DFT results

1. La4MgCo (space group C2/c): r2SCAN meta-GGA unsigned quadrupole coupling constant (QCC) of Co 50.2 MHz, highest NQR transition frequency for Co 10.7 MHz
2. ThMoTe2O9 (space group C2/c): r2SCAN meta-GGA unsigned quadrupole coupling constant (QCC) of Mo 3.73 MHz, highest NQR transition frequency for Mo 1.10 MHz
3. Pd9ZnAl2 (space group P4/mmm): r2SCAN meta-GGA unsigned quadrupole coupling constant (QCC) of Al 0.424 MHz, highest NQR transition frequency for Al 0.127 MHz
4. Ba2InGa2Sb4 (space group C2/m): r²SCAN+rVV10 unsigned quadrupole coupling constant (QCC) of In 66.9 MHz, highest NQR transition frequency for In 11.1 MHz, EFG Vzz (Ga) -2.81 ×10²¹ V/m², ηQ(Ga) 0.96, unsigned quadrupole coupling constant (QCC) of Ga 11.6 MHz, highest NQR transition frequency for Ga 6.63 MHz
5. Ti2CrAg (space group P4/mmm): r2SCAN meta-GGA unsigned quadrupole coupling constant (QCC) of Cr 7.48 MHz, highest NQR transition frequency for Cr 3.74 MHz, EFG Vzz (Ag) -3.35 ×10²¹ V/m², ηQ(Ag) 0.00
6. ScTiIr2 (space group P4/mmm): r2SCAN meta-GGA unsigned quadrupole coupling constant (QCC) of Ti 0.600 MHz, highest NQR transition frequency for Ti 0.128 MHz
7. BaTc2F11 (space group I4/mcm): r2SCAN meta-GGA unsigned quadrupole coupling constant (QCC) of Tc 37.9 MHz, highest NQR transition frequency for Tc 6.01 MHz
8. CsBa2PaS5 (space group Immm): r²SCAN+rVV10 unsigned quadrupole coupling constant (QCC) of Ba 34.2 MHz, highest NQR transition frequency for Ba 18.3 MHz, EFG Vzz (Pa) -16.0 ×10²¹ V/m², ηQ(Pa) 0.27
9. SrIn2Ga (space group P4/nmm): r2SCAN meta-GGA unsigned quadrupole coupling constant (QCC) of Ga 5.51 MHz, highest NQR transition frequency for Ga 2.75 MHz
10. manganese sulfate (MnSO4) (space group Pmn21): r²SCAN+U unsigned quadrupole coupling constant (QCC) of S 3.38 MHz, highest NQR transition frequency for S 1.69 MHz
11. CaLaIn2 (space group I4/mmm): r2SCAN meta-GGA unsigned quadrupole coupling constant (QCC) of La 20.5 MHz, highest NQR transition frequency for La 4.39 MHz, EFG Vzz (In) -8.65 ×10²¹ V/m², ηQ(In) 0.66, unsigned quadrupole coupling constant (QCC) of In 161 MHz, highest NQR transition frequency for In 25.9 MHz
12. LaMgIn4O8 (space group R3m): r2SCAN meta-GGA unsigned quadrupole coupling constant (QCC) of Mg 3.12 MHz, highest NQR transition frequency for Mg 0.936 MHz
13. Sc2Ni2Ag (space group P4/mbm): r2SCAN meta-GGA unsigned quadrupole coupling constant (QCC) of Ni 19.7 MHz, highest NQR transition frequency for Ni 9.86 MHz, EFG Vzz (Ag) 11.8 ×10²¹ V/m², ηQ(Ag) 0.00
14. CuIBr (space group P21/c): r²SCAN+U+rVV10 unsigned quadrupole coupling constant (QCC) of I 1537 MHz, highest NQR transition frequency for I 445 MHz, EFG Vzz (Br) -17.0 ×10²¹ V/m², ηQ(Br) 0.86, unsigned quadrupole coupling constant (QCC) of Br 127 MHz, highest NQR transition frequency for Br 70.8 MHz
15. BaZr2Se4 (space group Cmcm): r²SCAN+rVV10 unsigned quadrupole coupling constant (QCC) of Zr 14.4 MHz, highest NQR transition frequency for Zr 3.87 MHz
16. KSrScCl6 (space group P-31c): r²SCAN+rVV10 unsigned quadrupole coupling constant (QCC) of Sr 24.7 MHz, highest NQR transition frequency for Sr 4.11 MHz, EFG Vzz (Sc) -0.047 ×10²¹ V/m², ηQ(Sc) 0.00, unsigned quadrupole coupling constant (QCC) of Sc 0.251 MHz, highest NQR transition frequency for Sc 0.054 MHz
17. Cr5B2As (space group I4/mcm): r2SCAN meta-GGA unsigned quadrupole coupling constant (QCC) of As 53.1 MHz, highest NQR transition frequency for As 26.5 MHz
18. MgRuBi (space group I4/mmm): r2SCAN meta-GGA unsigned quadrupole coupling constant (QCC) of Ru 55.7 MHz, highest NQR transition frequency for Ru 16.6 MHz, EFG Vzz (Bi) -28.0 ×10²¹ V/m², ηQ(Bi) 0.00, unsigned quadrupole coupling constant (QCC) of Bi 285 MHz, highest NQR transition frequency for Bi 47.6 MHz
19. MgAlF5 (space group P212121): r2SCAN meta-GGA unsigned quadrupole coupling constant (QCC) of Al 4.15 MHz, highest NQR transition frequency for Al 1.12 MHz
20. La2ZnTi2O8 (space group P-4m2): r2SCAN meta-GGA unsigned quadrupole coupling constant (QCC) of Zn 22.9 MHz, highest NQR transition frequency for Zn 6.86 MHz, EFG Vzz (Ti) 3.53 ×10²¹ V/m², ηQ(Ti) 0.04, unsigned quadrupole coupling constant (QCC) of Ti 21.1 MHz, highest NQR transition frequency for Ti 4.51 MHz
21. CoNiZn4 (space group Cmmm): r2SCAN meta-GGA unsigned quadrupole coupling constant (QCC) of Ni 12.8 MHz, highest NQR transition frequency for Ni 6.66 MHz
22. GaCrGeO6 (space group P42nm): r²SCAN+U unsigned quadrupole coupling constant (QCC) of Cr 29.0 MHz, highest NQR transition frequency for Cr 14.7 MHz, EFG Vzz (Ge) 1.88 ×10²¹ V/m², ηQ(Ge) 0.08, unsigned quadrupole coupling constant (QCC) of Ge 8.91 MHz, highest NQR transition frequency for Ge 1.48 MHz
23. Hf2NbZn (space group P4/mmm): r2SCAN meta-GGA unsigned quadrupole coupling constant (QCC) of Nb 32.0 MHz, highest NQR transition frequency for Nb 5.33 MHz, EFG Vzz (Zn) -0.86 ×10²¹ V/m², ηQ(Zn) 0.00, unsigned quadrupole coupling constant (QCC) of Zn 2.54 MHz, highest NQR transition frequency for Zn 0.761 MHz
24. Ag3CrO4Cl (space group P4/nmm): r2SCAN meta-GGA unsigned quadrupole coupling constant (QCC) of Cl 0.716 MHz, highest NQR transition frequency for Cl 0.358 MHz, EFG Vzz (O) 3.28 ×10²¹ V/m², ηQ(O) 0.32, unsigned quadrupole coupling constant (QCC) of O 2.03 MHz, highest NQR transition frequency for O 0.598 MHz